DFT results

Formula; Space group; System; Method; Remark; Result
In17PaMo2TcO36; P1, No. 1; -; DFT (r2SCAN); -; "shear modulus 65 GPa; Young's modulus E 174 GPa"
H-phase Ti2AlN(0001) with a monoclinic Ni3Sn4(100) overlayer; -; -; r2SCAN+rVV10; -; closest atomic contact across the interface 2.32 angstrom
MgBeSe2; Cm, No. 8; -; DFT (r2SCAN); signs depend on the cell's orientation; "piezoelectric matrix element d11 (strain-charge form) 1.9 pC/N; piezoelectric matrix element d12 (strain-charge form) 0.5 pC/N; piezoelectric matrix element d13 (strain-charge form) -1.8 pC/N; piezoelectric matrix element d15 (strain-charge form) 0.1 pC/N; piezoelectric matrix element d24 (strain-charge form) -5.1 pC/N; piezoelectric matrix element d26 (strain-charge form) 2.6 pC/N"
Ga2Al2As3Sb; R3m, No. 160; -; PET-MAD-S 1.6 (machine-learned potential); -; bulk elastic modulus 61 GPa
Y2NiIr3Ga4; P-4m2, No. 115; -; DFT (r2SCAN); -; "ħω_p 4.21 eV; √⟨v_F²⟩ 5.26 ×10⁵ m/s; interconnect figure of merit ρλ 15.1 ×10⁻¹⁶ Ω m²; minimum plasma energy ħω_p 3.33 eV; largest principal value of ωp 4.59 eV; resistivity–mean free path product along the best axis 12.3 ×10⁻¹⁶ Ω m²"
GdCoSi3; I4mm; -; DFT (r2SCAN); -; "imaginary part of the interband dielectric function at 0.5 eV 40; imaginary part of the interband dielectric function at 0.75 eV 34; imaginary part of the interband dielectric function at 1 eV 24; imaginary part of the interband dielectric function at 1.25 eV 28; imaginary part of the interband dielectric function at 1.5 eV 37; imaginary part of the interband dielectric function at 2 eV 23"
CuTi4S8; F-43m; -; DFT (r2SCAN); -; "plasma frequency ωp 2.1 eV; vF,rms 0.27 ×10⁶ m/s; logarithmic moment ωln of the Eliashberg function 21 meV; α²F(ω)/ω-weighted RMS phonon energy 25 meV; EPC constant λ × second moment of the phonon energy ⟨ω²⟩ 320 meV²; phonon energy at which the cumulative electron-phonon coupling λ(ω) reaches half its total 26 meV"
Tl3MgIn3Br8; R-3m; -; r2SCAN+rVV10; -; "mean atoms-in-molecules (AIM) basin volume for Tl 33.0 Å^3; mean atoms-in-molecules (AIM) basin volume for Mg 6.2 Å^3; mean atoms-in-molecules (AIM) basin volume for In 31.9 Å^3; mean atoms-in-molecules (AIM) basin volume for Br 38.3 Å^3"
Ti2PtPd; Cmmm, No. 65; -; EAM (force field); without LO-TO splitting; highest phonon wavenumber at q = 0 (without LO–TO splitting) 283 cm-1
hexagonal La2O2S; P-3m1, No. 164; (0001)-plane biaxial strain: +3%; DFT-PBEsol; -; "E_strained − E_unstrained 18.64 meV per atom; direction-averaged in-plane stress σip (positive for tension) 4.909 GPa"
NaAlP2Se6; C2, No. 5; isolated sheet, 2 ML; MACE-MPA-0+D3(BJ) (machine-learned potential); -; energy of cleavage 0.29 J/m²
ScInSnCl6; P312, No. 149; -; r2SCAN+rVV10; -; "shortest Sc–Cl distance 2.50 angstrom; shortest Sn–Cl distance 2.82 angstrom; shortest In–Cl distance 3.12 angstrom"
Cd2PdNpO6; C2/m, No. 12; -; r2SCAN+U; -; atomic volume 13.9 Å3/atom
Mn3SiS2F6; C2, No. 5; -; r2SCAN+U; -; "energy above the convex hull 60 meV per atom; ρ_calc 3.61 g cm⁻³"
Cd3SnSe4; I-42m, No. 121; uniaxial strain ∥ [100]: +1%; hybrid DFT (HSE06); without LO-TO splitting; highest phonon wavenumber at q = 0 (without LO–TO splitting) 171 cm-1
film of YIn on gallium nitride (10-10); -; -; r2SCAN with HSE06 band edges; this method failed its lab check; "barrier height ΦBn 1.08 eV; barrier height ΦBp 2.08 eV"
TlH8Te2; C2/m, No. 12; -; r2SCAN+rVV10; -; calculated energy gap 0.00 eV
Na2W2O7; Cmce; -; PBE+U; -; calculated min. direct gap 4.17 eV
CdIn6Br8; R-3; -; r2SCAN+rVV10 shifted to the HSE06 gap; -; "direct absorption onset at α = 1 μm⁻¹ 2.90 eV; calculated blueshift of the absorption onset from the bandgap 0.10 eV; direct absorption onset at α = 10 μm⁻¹ 3.29 eV; direct absorption coefficient at 589 nm 0.00 per μm; theoretical maximum power conversion efficiency of a 0.5 μm thick solar cell from direct absorption 5.6 %"
Fe6SiB2; Immm, No. 71; -; DFT (r2SCAN); -; "Js 1.76 T; spin polarisation P(EF) -39 %"
Cs2LuGaO4; P1, No. 1; -; r2SCAN, harmonic; -; "minimum optical phonon frequency at q = 0 (r2SCAN, imaginary given as negative) 15 cm-1; r2SCAN frequency of the highest-lying Γ phonon before the LO-TO correction 825 cm-1; lowest cell-doubling phonon frequency (r2SCAN, negative if imaginary) -15 cm-1; maximum phonon energy ħω_max (r²SCAN) 825 cm-1"
Cr2Pd4AgAu; I4/mmm, No. 139; -; optB86b-vdW; -; magnetization M 0.86 Bohr magnetons per atom
CaAu4Zn2Al; R-3m; -; DFT (r2SCAN); -; atomic volume 18.4 Å3/atom
Cd2SeTe; P4/nmm; -; DFT (LDA); -; D(E) averaged from about 0.2 eV below to about 0.2 eV above EF 0.361 states/eV per atom